Computed values

HSE06 predicts that cubic LaPt$_4$Pd (F-43m) has a lowest optical phonon at the zone centre (negative if imaginary) of 51.84 cm⁻¹.

HSE06 predicts that orthorhombic LaPdNi$_4$ (Cmmm) (remark: doubtful) has a lowest optical phonon at the zone centre (negative if imaginary) of 67.20 cm⁻¹.

PBEsol gives rhombohedral SrCaO$_2$ (R-3m) (ε$_{biax}$ = -3% in the (11-20) plane) a lowest optical phonon at the zone centre (negative if imaginary) of 144.8 cm⁻¹, a mean lattice thermal conductivity at 300 K of 9.811 W/(m K), a lattice thermal conductivity across the c axis at 300 K of 9.980 W/(m K), a lattice thermal conductivity along the c axis at 300 K of 9.473 W/(m K) and a mean lattice thermal conductivity at 300 K with a single isotope of each element of 9.893 W/(m K).

PBEsol predicts that Ga5N3As2 (R3m) (at 2.5 GPa) has a lowest optical phonon at the zone centre (negative if imaginary) of 39.58 cm⁻¹.

MACE-MPA-0 (machine-learned potential) gives AuGa (P63/mmc) a lowest optical phonon at the zone centre (negative if imaginary) of 34.05 cm⁻¹.

GFN1-xTB (tight binding) gives Ga4BAs5 (I-4) a lowest optical phonon at the zone centre (negative if imaginary) of 73.29 cm⁻¹.

MACE-MPA-0 (machine-learned potential) predicts that monoclinic Ge$_2$Bi$_2$Se$_5$ (Cm) has a lowest optical phonon at the zone centre (negative if imaginary) of -85.70 cm⁻¹.

HSE12s predicts that orthorhombic AlSc$_2$In (Pmmm) has a lowest optical phonon at the zone centre (negative if imaginary) of 131.9 cm⁻¹.

HSE06 predicts that orthorhombic TaNb$_2$Co$_2$Mo (Cmmm) (in the unit cell of TaNb$_2$W$_2$Mo) has a lowest optical phonon at the zone centre (negative if imaginary) of 42.06 cm⁻¹.

PET-OMAD-S+D3(BJ) (machine-learned potential) gives trigonal Ga$_6$Se$_5$S (P3m1) (+2.4% [1-100] uniaxial strain, lateral dimensions fixed) a lowest optical phonon at the zone centre (negative if imaginary) of 19.70 cm⁻¹.

r2SCAN gives Ti$_2$CSi MAX phase (+1.5% biaxial (0001) strain at constant perpendicular cell length) a lowest optical phonon at the zone centre (negative if imaginary) of 115.8 cm⁻¹.

PBEsol predicts that tetragonal AgHg$_2$GaTe$_4$ (I-42m) has a lowest optical phonon at the zone centre (negative if imaginary) of 24.80 cm⁻¹.

GFN1-xTB (tight binding) predicts that ZrPt7 (Fm-3m) has a lowest optical phonon at the zone centre (negative if imaginary) of 64.39 cm⁻¹.

HSE06 gives Pb2HfTiO6 (Imm2) (at 12 GPa) a lowest optical phonon at the zone centre (negative if imaginary) of 41.68 cm⁻¹.

SevenNet-l3i5 (machine-learned potential) predicts that CdTl4P4S (R3m) (at 0.5 GPa) has a lowest optical phonon at the zone centre (negative if imaginary) of 25.35 cm⁻¹.

PBEsol predicts that rhombohedral Ti$_2$GaN (R-3m) (at 20 gigapascals) has a lowest optical phonon at the zone centre (negative if imaginary) of 159.7 cm⁻¹.

HSE06 predicts that rhombohedral ZnCd$_4$S$_2$Se$_3$ (R3m) (ε$_{biax}$ = -1% in the (0001) plane) has a lowest optical phonon at the zone centre (negative if imaginary) of 26.76 cm⁻¹.

r2SCAN+D3(BJ) gives trigonal Mg$_2$Al$_2$Se$_3$Te$_2$ (P-3m1) a lowest optical phonon at the zone centre (negative if imaginary) of 30.74 cm⁻¹.

HSE06+D3(BJ) predicts that trigonal Ti$_2$SnSe$_6$ (P-3m1) has a lowest optical phonon at the zone centre (negative if imaginary) of 25.83 cm⁻¹.

r2SCAN gives LaPO4 (I41/a) a lowest optical phonon at the zone centre (negative if imaginary) of 98.25 cm⁻¹, a mean electronic relative permittivity of 3.500, a long-wavelength refractive index (mean over directions) of 1.871 and a birefringence (extraordinary less ordinary index) of -0.001. In experiments on LaPO4 (monazite, P21/c), the refractive index is 1.787 (at 589 nm, middle principal value).

PBEsol gives orthorhombic Mn$_5$Sn (Cmmm) (in the unit cell of Mn$_5$Ge) a lowest optical phonon at the zone centre (negative if imaginary) of 183.2 cm⁻¹.

r2SCAN gives SrCu2Se2 (P-3m1) a lowest optical phonon at the zone centre (negative if imaginary) of 44.56 cm⁻¹.

HSE06 gives TaRh2Ga (I4/mmm) a lowest optical phonon at the zone centre (negative if imaginary) of 125.1 cm⁻¹.

r2SCAN predicts that hawleyite (cadmium sulfide) (ε$_{biax}$ = +1% in the (110) plane) has a lowest optical phonon at the zone centre (negative if imaginary) of 224.4 cm⁻¹.